DFT-r2SCAN predicts that Y2PdAu3Ge4 (P-4m2) has a states at the Fermi level per eV per atom of its element (Y 4d) of 0.52, a states at the Fermi level per eV per atom of its element (Pd 4d) of 0.29, a states at the Fermi level per eV per atom of its element (Au 5d) of 0.10, a states at the Fermi level per eV per atom of its element (Ge 4s) of 0.056 and a states at the Fermi level per eV per atom of its element (Ge 4p) of 0.34.

DFT-r2SCAN predicts that Ca2FePt3Ge4 (P-4m2) has a states at the Fermi level per eV per atom of its element (Ca 3d) of 0.23, a states at the Fermi level per eV per atom of its element (Fe 3d) of 1.01, a states at the Fermi level per eV per atom of its element (Pt 5d) of 0.26, a states at the Fermi level per eV per atom of its element (Ge 4s) of 0.060 and a states at the Fermi level per eV per atom of its element (Ge 4p) of 0.30.

DFT-r2SCAN predicts that Hf5Ir2In4 (Pbam) has a states at the Fermi level per eV per atom of its element (Hf 5d) of 0.27, a states at the Fermi level per eV per atom of its element (Ir 5d) of 0.23, a states at the Fermi level per eV per atom of its element (In 5s) of 0.019 and a states at the Fermi level per eV per atom of its element (In 5p) of 0.11.

DFT-r2SCAN predicts that NiPdP (#129) has a states at the Fermi level per eV per atom of its element (Ni 3d) of 0.70, a states at the Fermi level per eV per atom of its element (Pd 4d) of 0.39 and a states at the Fermi level per eV per atom of its element (P 3p) of 0.50.